Calculated properties

We ran r²SCAN+SOC on free carriers (electrons) in ScTaIr2Sb2 (space group Pmn2_1) (remark: The undoped crystal's own electrons and holes change the coefficient by 10 μV/K or more up to 10¹⁹ per cm³ at 900 K, and the second set's often at heavier doping and lower temperature too. Those values hang on the gap, and on giving electrons and holes the same relaxation time. HSE06 gives these bands a gap of 1.12 eV) and found that its Seebeck coefficient at 300 K (doping 1e+18 per cm³) is -434 μV/K, its Seebeck coefficient at 300 K (doping 1e+19 per cm³) is -241 μV/K, its Seebeck coefficient at 300 K (doping 1e+20 per cm³) is -94 μV/K and its Seebeck coefficient at 300 K (doping 1e+21 per cm³) is -34 μV/K.